* Y6Al2C (yttrium aluminum carbide) [Fm-3m]: DFT-r2SCAN Vzz at the Y nucleus -11.2 ×10²¹ V/m², asymmetry parameter of the electric field gradient at Y 0.00, Vzz at the Al nucleus 0.00 ×10²¹ V/m², Vzz at the C nucleus 0.00 ×10²¹ V/m²
* BaCo(AsO4)2 [R-3]: r²SCAN+U Vzz at the Ba nucleus 14.4 ×10²¹ V/m², asymmetry parameter of the electric field gradient at Ba 0.00, size of the Ba NMR quadrupolar coupling CQ 82.4 MHz, highest zero-field quadrupole resonance frequency of the Ba nuclei 41.2 MHz, Vzz at the Co nucleus 13.2 ×10²¹ V/m², asymmetry parameter of the electric field gradient at Co 0.01
* La2RhAuC (lanthanum rhodium gold carbide) [P4/mmm]: DFT-r2SCAN Vzz at the La nucleus -26.4 ×10²¹ V/m², asymmetry parameter of the electric field gradient at La 0.23, size of the La NMR quadrupolar coupling CQ 132 MHz, highest zero-field quadrupole resonance frequency of the La nuclei 28.1 MHz, Vzz at the Rh nucleus -23.9 ×10²¹ V/m², asymmetry parameter of the electric field gradient at Rh 0.00
* LaYSe3 [Pmmn]: r²SCAN+rVV10 Vzz at the La nucleus 11.0 ×10²¹ V/m², asymmetry parameter of the electric field gradient at La 0.66, size of the La NMR quadrupolar coupling CQ 54.7 MHz, highest zero-field quadrupole resonance frequency of the La nuclei 11.2 MHz, Vzz at the Y nucleus 1.84 ×10²¹ V/m², asymmetry parameter of the electric field gradient at Y 0.34
* Ba-Ag-In compound BaAg4In4 [P4_2/nmc]: DFT-r2SCAN Vzz at the Ba nucleus -1.84 ×10²¹ V/m², asymmetry parameter of the electric field gradient at Ba 0.00, size of the Ba NMR quadrupolar coupling CQ 10.5 MHz, highest zero-field quadrupole resonance frequency of the Ba nuclei 5.26 MHz, Vzz at the Ag nucleus -3.90 ×10²¹ V/m², asymmetry parameter of the electric field gradient at Ag 0.31
* RbK2LiPb4 [Cmcm]: DFT-r2SCAN Vzz at the Rb nucleus -1.10 ×10²¹ V/m², asymmetry parameter of the electric field gradient at Rb 0.62, size of the Rb NMR quadrupolar coupling CQ 3.57 MHz, highest zero-field quadrupole resonance frequency of the Rb nuclei 1.89 MHz, Vzz at the K nucleus -0.94 ×10²¹ V/m², asymmetry parameter of the electric field gradient at K 0.59
* C10H18CdO9 [C2/c]: r²SCAN+rVV10 Vzz at the Cd nucleus 1.96 ×10²¹ V/m², asymmetry parameter of the electric field gradient at Cd 0.40
* KTlCaCl6 (potassium thallium calcium chloride) [P-31c]: r²SCAN+rVV10 Vzz at the K nucleus -0.076 ×10²¹ V/m², asymmetry parameter of the electric field gradient at K 0.00, size of the K NMR quadrupolar coupling CQ 0.111 MHz, highest zero-field quadrupole resonance frequency of the K nuclei 0.056 MHz, Vzz at the Tl nucleus -0.19 ×10²¹ V/m², asymmetry parameter of the electric field gradient at Tl 0.00
* Mo-Pd-Ga compound MoPd6Ga [P4/mmm]: DFT-r2SCAN Vzz at the Ga nucleus 0.30 ×10²¹ V/m², asymmetry parameter of the electric field gradient at Ga 0.00, size of the Ga NMR quadrupolar coupling CQ 1.24 MHz, highest zero-field quadrupole resonance frequency of the Ga nuclei 0.618 MHz
* Mn-Fe-Co-Ga compound MnFeCoGa [Pmmm]: DFT-r2SCAN Vzz at the Mn nucleus -4.35 ×10²¹ V/m², asymmetry parameter of the electric field gradient at Mn 0.31, size of the Mn NMR quadrupolar coupling CQ 34.7 MHz, highest zero-field quadrupole resonance frequency of the Mn nuclei 10.2 MHz, Vzz at the Fe nucleus -7.48 ×10²¹ V/m², asymmetry parameter of the electric field gradient at Fe 0.66
* Ba4Mg3H14 (barium magnesium hydride) [P-62m]: DFT-r2SCAN Vzz at the Mg nucleus -0.92 ×10²¹ V/m², asymmetry parameter of the electric field gradient at Mg 0.40, size of the Mg NMR quadrupolar coupling CQ 4.43 MHz, highest zero-field quadrupole resonance frequency of the Mg nuclei 1.29 MHz
* AgAuSe4 (silver gold selenide) [P2/c]: DFT-r2SCAN Vzz at the Ag nucleus -6.55 ×10²¹ V/m², asymmetry parameter of the electric field gradient at Ag 0.27
* CsZnAlF6 (cesium zinc aluminum fluoride) [Imma]: DFT-r2SCAN Vzz at the Cs nucleus -0.84 ×10²¹ V/m², asymmetry parameter of the electric field gradient at Cs 0.37, size of the Cs NMR quadrupolar coupling CQ 0.069 MHz, highest zero-field quadrupole resonance frequency of the Cs nuclei 0.015 MHz, Vzz at the Zn nucleus -3.49 ×10²¹ V/m², asymmetry parameter of the electric field gradient at Zn 0.19
* Y3Pt7Ag2 [R-3m]: DFT-r2SCAN Vzz at the Ag nucleus -11.8 ×10²¹ V/m², asymmetry parameter of the electric field gradient at Ag 0.00
* La-Pd-Zn compound La8PdZn2 [C2/m]: DFT-r2SCAN Vzz at the Pd nucleus -2.57 ×10²¹ V/m², asymmetry parameter of the electric field gradient at Pd 0.06, size of the Pd NMR quadrupolar coupling CQ 41.0 MHz, highest zero-field quadrupole resonance frequency of the Pd nuclei 12.3 MHz, Vzz at the Zn nucleus -2.72 ×10²¹ V/m², asymmetry parameter of the electric field gradient at Zn 0.33
* C14H20CuN4O12Zn [P-1]: r²SCAN+rVV10 Vzz at the Cu nucleus -5.57 ×10²¹ V/m², asymmetry parameter of the electric field gradient at Cu 0.28, size of the Cu NMR quadrupolar coupling CQ 29.6 MHz, highest zero-field quadrupole resonance frequency of the Cu nuclei 15.0 MHz, Vzz at the Zn nucleus 3.52 ×10²¹ V/m², asymmetry parameter of the electric field gradient at Zn 0.64
* TaMo2O6 (tantalum molybdenum oxide) [P4_2nm]: r²SCAN+U Vzz at the Ta nucleus 15.2 ×10²¹ V/m², asymmetry parameter of the electric field gradient at Ta 0.36, size of the Ta NMR quadrupolar coupling CQ 1167 MHz, highest zero-field quadrupole resonance frequency of the Ta nuclei 247 MHz
* AgCaO12P3Ti [R3c]: DFT-r2SCAN Vzz at the Ti nucleus -0.68 ×10²¹ V/m², asymmetry parameter of the electric field gradient at Ti 0.00, size of the Ti NMR quadrupolar coupling CQ 4.09 MHz, highest zero-field quadrupole resonance frequency of the Ti nuclei 0.876 MHz, Vzz at the P nucleus 1.70 ×10²¹ V/m², asymmetry parameter of the electric field gradient at P 0.52
* TiRhPdGe [I-4m2]: DFT-r2SCAN Vzz at the Ti nucleus 0.78 ×10²¹ V/m², asymmetry parameter of the electric field gradient at Ti 0.01, size of the Ti NMR quadrupolar coupling CQ 4.68 MHz, highest zero-field quadrupole resonance frequency of the Ti nuclei 1.00 MHz, Vzz at the Rh nucleus 0.56 ×10²¹ V/m², asymmetry parameter of the electric field gradient at Rh 0.04
* AcHPdSb [P3m1]: DFT-r2SCAN Vzz at the Ac nucleus 5.79 ×10²¹ V/m², asymmetry parameter of the electric field gradient at Ac 0.00, Vzz at the Pd nucleus 3.06 ×10²¹ V/m², asymmetry parameter of the electric field gradient at Pd 0.00, size of the Pd NMR quadrupolar coupling CQ 48.8 MHz, highest zero-field quadrupole resonance frequency of the Pd nuclei 14.6 MHz
* Fr2BiCuCl6 (francium bismuth copper chloride) [Fm-3m]: r²SCAN+rVV10 Vzz at the Fr nucleus 0.00 ×10²¹ V/m², Vzz at the Bi nucleus 0.00 ×10²¹ V/m², Vzz at the Cu nucleus 0.00 ×10²¹ V/m², Vzz at the Cl nucleus 13.1 ×10²¹ V/m², asymmetry parameter of the electric field gradient at Cl 0.00, size of the Cl NMR quadrupolar coupling CQ 25.9 MHz
* CaGa2As2 (calcium gallium arsenide) [R-3m]: DFT-r2SCAN Vzz at the Ca nucleus 0.40 ×10²¹ V/m², asymmetry parameter of the electric field gradient at Ca 0.00, size of the Ca NMR quadrupolar coupling CQ 0.394 MHz, highest zero-field quadrupole resonance frequency of the Ca nuclei 0.084 MHz, Vzz at the Ga nucleus -6.58 ×10²¹ V/m², asymmetry parameter of the electric field gradient at Ga 0.00
* Ga2CrS4 (gallium chromium sulfide) [P-1]: r²SCAN+rVV10 Vzz at the Ga nucleus -5.53 ×10²¹ V/m², asymmetry parameter of the electric field gradient at Ga 0.12, size of the Ga NMR quadrupolar coupling CQ 22.9 MHz, highest zero-field quadrupole resonance frequency of the Ga nuclei 11.5 MHz, Vzz at the Cr nucleus -4.48 ×10²¹ V/m², asymmetry parameter of the electric field gradient at Cr 0.16
* PtSn6Sb [C2/m]: DFT-r2SCAN Vzz at the Sb nucleus -7.67 ×10²¹ V/m², asymmetry parameter of the electric field gradient at Sb 0.97, size of the Sb NMR quadrupolar coupling CQ 101 MHz, highest zero-field quadrupole resonance frequency of the Sb nuclei 26.8 MHz